Computed values

[DFT-r2SCAN] tetragonal Sc3MgRu2 (P4/mmm, no. 123): density of states at the Fermi energy = 0.60 per eV per atom
[r²SCAN+rVV10] trigonal CoSe2 (P-3m1, no. 164): density of states at the Fermi energy = 0.55 per eV per atom
[DFT-r2SCAN] Sr2Pt3Al9 (C2/c): density of states at the Fermi energy = 0.17 per eV per atom
[DFT-r2SCAN] tetragonal MoMn2Pd9 (P4/mmm, no. 123): density of states at the Fermi energy = 0.60 per eV per atom